DFT results

Compound & Symmetry & Functional & Mean ε2 of the transitions between bands from 800 to 2500 nm & Mean absorption of a small sphere in water from 700 to 1350 nm [μm² per μm³] & Mean absorption of a small sphere in water from 400 to 700 nm [μm² per μm³] \\
\hline
VRu2Rh8Ir & #123 & DFT (r2SCAN) & 111.7 & 1.6 & 6.1 \\